DFT results

PET-OMat-S (machine-learned potential) run on Sc₂HfNbAg₄ intermetallic (No. 25) finished: cell volume V = 154.6 Å³, number of formula units Z = 1
PET-MAD-S 1.6 (machine-learned potential) run on SrPdAuSn₂ intermetallic (No. 129) finished: conventional cell volume = 242.5 Å³, number of formula units Z = 2
SevenNet-l3i5 (machine-learned potential) run on VPd₃ intermetallic (No. 221) finished: cell volume (4 atoms) = 59.61 Å³
PET-OMat-S (machine-learned potential) run on SrPdGa2Si (C2) finished: volume of the conventional unit cell = 199.6 Å³, number of atoms in the cell = 10
rVV10 run on rhodium indium bromide RhInBr₆ (No. 5) finished: unit-cell volume (16 atoms) = 466.8 Å³, volume per atom = 29.18 Å³
r²SCAN run on LiPdIn₂ intermetallic (No. 225) finished: volume of the unit cell = 281.3 Å³, number of atoms in the cell = 16
PBEsol+D3 run on CsKAgSbCl6 (F-43m) finished: unit cell volume = 1130 Å³, number of atoms in the cell = 40
HSE12s run on V6N (P-31m) finished: cell volume V = 84.37 Å³, number of formula units Z = 1